CsSb4O6I (P6/mmm) was studied in r2SCAN+rVV10, where its m* of holes parallel to the (001) plane equals 0.60 m0 and its m*h,∥c equals 6.8 m0. Within r2SCAN+rVV10, SrSnSe2 (Pmn21) is found to have a m*h,∥c of 0.14 m0, an a-axis hole effective mass of 0.20 m0 and a b-axis hole effective mass of 5.6 m0. Within r2SCAN+rVV10, Li(H2Se)(SeH) (C2/m) is found to have a b-axis hole effective mass of 0.90 m0, a hole effective mass at 16° from the a* axis of 0.93 m0 and a m* of holes at 16° from the c-axis of 13 m0. Within r2SCAN+rVV10, Rb2TlGe2Cl7 (C2/m) is found to have an a-axis hole effective mass of 0.19 m0, a b-axis hole effective mass of 0.19 m0 and an effective mass of holes along c* of 26 m0. Within r2SCAN+rVV10, GePH (Cmc21) is found to have a m*h,∥c of 0.42 m0, a b-axis hole effective mass of 1.0 m0 and an a-axis hole effective mass of 2.6 m0. InTaCl6 (R-3m) was studied in r2SCAN+rVV10, where its m* of holes parallel to the (001) plane equals 4.8 m0 and its m*h,∥c equals 0.42 m0. K2Cu3Ge5O14 (P-1) was studied in r2SCAN, where its hole eff. mass (2° from a) equals 16 m0. Within r2SCAN+rVV10, ordered SrTe0.8S0.2 (I4/mmm) is found to have a m* of holes parallel to the (001) plane of 0.47 m0 and a m*h,∥c of 3.8 m0. Within r2SCAN, Ag2CuTaS4 (Pmn21) is found to have a b-axis hole effective mass of 1.1 m0, a m*h,∥c of 1.4 m0 and an a-axis hole effective mass of 2.5 m0. Within r2SCAN, In3TaO7 (P-1) is found to have an effective hole mass 12° away from the [11−1] direction of 1.5 m0, an effective hole mass 3° away from the [1−10] direction of 2.5 m0 and an effective hole mass 14° away from the [011] direction of 11 m0. Within r2SCAN, YbH2 (Pnma) is found to have a m*h,∥c of 25 m0, an a-axis hole effective mass of 29 m0 and a b-axis hole effective mass of 43 m0. Within r2SCAN+rVV10, Pb3Te2I2 (C2/m) is found to have a b-axis hole effective mass of 0.11 m0, a hole eff. mass (12° from a) of 0.31 m0 and a hole eff. mass (12° from ab-plane normal) of 6.2 m0. Within r2SCAN+rVV10, Cs2Np2ZrSe6 (C2/m) is found to have a b-axis hole effective mass of 0.40 m0, an a-axis hole effective mass of 0.52 m0 and an effective mass of holes along c* of 32 m0. SnNb2O6 (R3) was studied in r2SCAN, where its m*h,∥c equals 1.2 m0.